{"compound": "Cs2(C6HO4Cl2)2(C6H2O4Cl2)·6H2O", "space_group": "P-1", "method": "r2SCAN+rVV10", "B/G ratio": 2.09, "compressional wave velocity [km/s]": 3.87, "shear wave velocity [km/s]": 2.09, "average elastic wave velocity v_m [km/s]": 2.33, "Debye temperature [K]": 306, "amorphous limit of the lattice thermal conductivity [W m-1 K-1]": 0.87}